Calculated properties

Zr3Ta5N6 (space group C2/m)
functional: BEEF-vdW
unit cell volume: 354.5 Å³
number of formula units Z: 2

MgAu3 (space group I4/mmm)
functional: PBEsol
unit cell volume: 135.4 Å³
number of atoms in the cell: 8

Pt2SnTe3 (space group P-3m1)
functional: r2SCAN+rVV10
unit cell volume (12 atoms): 295.1 Å³
volume per atom: 24.59 Å³

Rb2AgAuS2 (space group P-6m2)
functional: PET-MAD-S 1.6+D3(BJ) (machine-learned potential)
unit cell volume: 157.2 Å³
number of formula units Z: 1
volume per atom: 26.19 Å³

Ga4SbAs3 (space group P-43m)
functional: r²SCAN
unit cell volume: 193.7 Å³
number of atoms in the cell: 8

SrSn4 (space group I4/mmm)
functional: r2SCAN+rVV10
unit cell volume: 310.2 Å³
number of formula units Z: 2

hexagonal WSi2 (space group P6222)
functional: r2SCAN+D3(BJ)
unit cell volume: 118.4 Å³
number of formula units Z: 3

Zr3Pt2CuIn2Sb (space group Cm)
functional: r²SCAN
unit cell volume: 380.7 Å³
number of atoms in the cell: 18